Computed values

Sr3Al2N4 (C2/c); r2SCAN meta-GGA; ε(0): 17.3
TiHSeCl (#160); r2SCAN+rVV10; Cl 3p orbital occupancy per atom: 5.3; occupied Cl 3p band center relative to the valence band maximum: -4.48 eV